Calculated properties

Crystal	Symmetry	Functional	Remark	Result
B11 ZrAg	P4/nmm	PBEsol	-	conventional cell volume (Z = 2) 77.48 Å³; volume per atom 19.37 Å³
rhombohedral Be2HgS2Se	R3m, #160	r²SCAN+D3(BJ)-ATM	-	unit-cell volume (hexagonal axes) 331.2 Å³; number of atoms in the cell 18; volume per atom 18.40 Å³
tetragonal TiHfN2O	I4mm, #107	HISS+SOC	-	cell volume 154.6 Å³; number of formula units Z 2
triclinic C20H16CoN6O10	P-1, #2	r²SCAN+rVV10	-	cell volume 489.7 Å³; number of formula units Z 1
tetragonal TiZrSr2O6	P4/mmm, #123	SevenNet-0 (machine-learned potential)	-	cell volume 136.1 Å³; number of formula units Z 1
rhombohedral InZnCdCu3	R3m, #160	r2SCAN	-	unit-cell volume (hexagonal axes) 266.9 Å³; number of formula units Z 3
tetragonal KRb3S2	P-4m2, #115	PBE0-1/3	-	volume of the unit cell 226.6 Å³; number of formula units Z 1
trigonal WGaInO6	P-31c, #163	r2SCAN	-	unit-cell volume (Z = 2) 206.0 Å³
trigonal PtCs2C2	P-3m1, #164	PET-OMat-S (machine-learned potential)	-	unit-cell volume (5 atoms) 150.3 Å³
monoclinic Nb6AlMg2C3	Cm, #8	r²SCAN+SOC	-	unit-cell volume (24 atoms) 370.6 Å³
NaSnSbTe3	P3m1	r²SCAN+rVV10	-	volume of the unit cell 188.9 Å³; number of atoms in the cell 6; volume per atom 31.48 Å³
Ag	Im-3m	PBE	-	volume of the unit cell (2 atoms) 35.92 Å³
orthorhombic MnKF5	Cmce, #64	PBE+U	-	unit cell volume (Z = 8) 943.0 Å³; volume per atom 16.84 Å³
Sn4SSe3	Pm	r²SCAN+rVV10	-	cell volume V 211.5 Å³; number of atoms in the cell 8
orthorhombic V3Ti	Cmcm, #63	r2SCAN	-	conventional cell volume 237.1 Å³; number of formula units Z 4
monoclinic AgPt4	C2/m, #12	WC	-	cell volume V 154.2 Å³; number of atoms in the cell 10
rhombohedral Pb2TlCsCl6	R3, #146	HSE06	-	unit-cell volume (hexagonal axes, 30 atoms) 1072 Å³; volume per atom 35.72 Å³
tetragonal Al4CoGd2Si2	I4/mmm, #139	PBEsol	-	conventional cell volume 319.8 Å³; number of atoms in the cell 18
2H delafossite CoAgO2	-	r²SCAN+U	-	unit-cell volume 87.20 Å³; number of atoms in the cell 8
orthorhombic AlRhCo	Pmmm, #47	PBEsol	-	volume of the conventional unit cell 46.52 Å³; number of atoms in the cell 3
monoclinic AlCuGeSiN4	Pc, #7	r2SCAN	-	unit cell volume 166.2 Å³; number of formula units Z 2
tetragonal Nb3S2	I4/mmm, #139	r²SCAN+rVV10	-	cell volume (10 atoms) 172.3 Å³; volume per atom 17.23 Å³
BiGaO3	P21/c	r2SCAN	-	cell volume 285.6 Å³; number of atoms in the cell 20; volume per atom 14.28 Å³
tetragonal CaNa5Rb2H4	P4/mmm, #123	r2SCAN	-	unit cell volume 343.8 Å³; number of atoms in the cell 12; volume per atom 28.65 Å³
monoclinic ZnCuNdP2	P2/m, #10	PBE	-	unit cell volume (10 atoms) 188.3 Å³
triclinic ReCrLa2O8	P-1, #2	r2SCAN	-	unit cell volume 159.2 Å³; number of atoms in the cell 12; volume per atom 13.27 Å³
MoMn2P12	C2/c	r2SCAN	-	volume of the unit cell (60 atoms) 868.8 Å³
cubic AlCa3	Fm-3m, #225	r2SCAN	-	unit cell volume (16 atoms) 498.6 Å³
Sc2Zr3Bi3	P63/mcm	PBE	-	unit cell volume 382.4 Å³; number of formula units Z 2
rhombohedral H3OCl	R3m, #160	SCAN+rVV10	doubtful: it relaxed to a cell whose proportions differ from the given one's by over 8%	cell volume V (hexagonal axes, Z = 3) 158.1 Å³
monoclinic SnGa2MgNa4O8	P2/m, #10	r²SCAN+rVV10	-	unit cell volume (16 atoms) 170.2 Å³
orthorhombic Sn5Se4Te	Immm, #71	PET-OMat-S (machine-learned potential)	-	cell volume V 575.9 Å³; number of formula units Z 2